First-principles data

## tetragonal CuInTeO6 (P4_2nm)
r2SCAN results
mean atoms-in-molecules (AIM) basin volume for Cu: 7.9 Å3
mean atoms-in-molecules (AIM) basin volume for In: 11.1 Å3
mean atoms-in-molecules (AIM) basin volume for Te: 8.7 Å3
mean atoms-in-molecules (AIM) basin volume for O: 12.4 Å3

## monoclinic Ag2VF8 (C2/m)
r2SCAN+rVV10 results
mean atoms-in-molecules (AIM) basin volume for Ag: 16.2 Å3
mean atoms-in-molecules (AIM) basin volume for V: 5.7 Å3
mean atoms-in-molecules (AIM) basin volume for F: 13.4 Å3

## tetragonal Ba2CoRuO6 (I4/mmm)
r2SCAN+U results
mean atoms-in-molecules (AIM) basin volume for Ba: 20.6 Å3
mean atoms-in-molecules (AIM) basin volume for Co: 8.5 Å3
mean atoms-in-molecules (AIM) basin volume for Ru: 9.3 Å3
mean atoms-in-molecules (AIM) basin volume for O: 11.8 Å3

## tetragonal Nb4V3Rh (P4/mmm)
r2SCAN results
mean atoms-in-molecules (AIM) basin volume for Nb: 16.7 Å3
mean atoms-in-molecules (AIM) basin volume for V: 12.8 Å3
mean atoms-in-molecules (AIM) basin volume for Rh: 20.2 Å3

## monoclinic YSbO4 (C2/c)
r2SCAN results
mean atoms-in-molecules (AIM) basin volume for Y: 12.1 Å3
mean atoms-in-molecules (AIM) basin volume for Sb: 9.5 Å3
mean atoms-in-molecules (AIM) basin volume for O: 13.2 Å3

## rhombohedral VHSeS (R3m)
r2SCAN+rVV10 results
mean atoms-in-molecules (AIM) basin volume for V: 8.1 Å3
mean atoms-in-molecules (AIM) basin volume for H: 3.8 Å3
mean atoms-in-molecules (AIM) basin volume for Se: 23.0 Å3
mean atoms-in-molecules (AIM) basin volume for S: 21.6 Å3

## monoclinic K2LiNbO4 (C2/m)
r2SCAN results
mean atoms-in-molecules (AIM) basin volume for K: 20.4 Å3
mean atoms-in-molecules (AIM) basin volume for Li: 3.1 Å3
mean atoms-in-molecules (AIM) basin volume for Nb: 12.0 Å3
mean atoms-in-molecules (AIM) basin volume for O: 19.7 Å3

## tetragonal Ag3SbS4 (I-42m)
r2SCAN results
mean atoms-in-molecules (AIM) basin volume for Ag: 22.5 Å3
mean atoms-in-molecules (AIM) basin volume for Sb: 19.8 Å3
mean atoms-in-molecules (AIM) basin volume for S: 26.7 Å3